First-principles data

crystal & symmetry & system & theory & result \\
\hline
γ-magnesium dihydride & Pbcn & - & HSE06 hybrid DFT & calculated band gap 4.7 eV \\
orthorhombic potassium metazirconate & Pnma & holes & r2SCAN with spin–orbit coupling & peak thermoelectric power factor per relaxation time at 300 K 9.2 ×10¹⁰ W/(m K² s); peak thermoelectric power factor per relaxation time at 600 K 15 ×10¹⁰ W/(m K² s); peak thermoelectric power factor per relaxation time at 900 K 17 ×10¹⁰ W/(m K² s) \\